Calculated properties

| formula | space group | method | remark | result |
|---|---|---|---|---|
| γ-SeO2 | Pmc2_1, no. 26 | r2SCAN+D3(BJ) | - | conventional cell volume (Z = 8) 335.4 Å³ |
| monoclinic Fe3Co2Ni | P2/m, no. 10 | PET-OMat-S (machine-learned potential) | - | cell volume V 68.68 Å³; number of formula units Z 1 |
| orthorhombic AgAu2Pb | Cmc2_1, no. 36 | HISS+SOC | - | unit cell volume 328.9 Å³; number of formula units Z 4; volume per atom 20.56 Å³ |
| GaAl3As3Sb | Imm2 | GGA-PBEsol | - | volume of the unit cell 781.6 Å³; number of formula units Z 4 |
| B2 AuZn | Pm-3m | GGA-PBEsol | - | unit cell volume 30.50 Å³; number of formula units Z 1 |
| hexagonal Sb2Te | P-3m1, no. 164 | rVV10 | - | conventional cell volume (9 atoms) 304.9 Å³ |
| orthorhombic ThPu2F11 | Ibam, no. 72 | r2SCAN+U | - | unit cell volume 1009 Å³; number of formula units Z 4 |
| BaMn2Ge2 | I4/mmm | SevenNet-l3i5 (machine-learned potential) | doubtful: it relaxed to a cell whose proportions differ from the given one's by over 8% | volume of the unit cell 211.4 Å³; number of atoms in the cell 10 |
| monoclinic MnSc2CrO7 | C2/m, no. 12 | r²SCAN | - | cell volume 442.6 Å³; number of formula units Z 4 |
| Ti4WC4N | R-3m | r²SCAN | - | unit cell volume (hexagonal axes, Z = 3) 300.9 Å³ |
| hexagonal TaAl | P-6m2, no. 187 | DFT-LDA | - | unit cell volume 32.89 Å³; number of formula units Z 1 |
| tetragonal Ba4Sc2TaNbO12 | I4/mmm, no. 139 | DFT-LDA | - | volume of the unit cell (40 atoms) 536.7 Å³ |